DFT results

formula  space group  method  result
RbTlCuCl5  C2/c, monoclinic  HSE06  calculated direct band gap 0.88 eV; calculated energy gap including spin-orbit interaction 0.81 eV; calculated minimum vertical band gap in the presence of SOC 0.88 eV
TlAg2VCl6  P1, triclinic  HSE06  calculated direct band gap 2.34 eV; calculated energy gap including spin-orbit interaction 2.17 eV